{"formula": "AlBiO3", "sg": "Pcca, orthorhombic", "xc": "r²SCAN", "bulk/shear modulus ratio": 1.86, "vl [km s⁻¹]": 4.90, "transverse sound velocity [km s⁻¹]": 2.74, "mean sound speed [km s⁻¹]": 3.05, "Debye characteristic temperature [K]": 383, "κL,min [W/(m K)]": 1.0}
{"formula": "CoLi8O6", "sg": "P63cm, hexagonal", "xc": "r²SCAN+U", "net magnetic moment μ [μ_B/atom]": 0.33}